Computed values

1. Sr₂ZnPtO₆ [C2/m, no. 12]: r²SCAN calculated bandgap 0.00 eV
2. Cs2KCrF6 [Fm-3m]: LDA (VWN) conduction-band effective mass 2.40 m0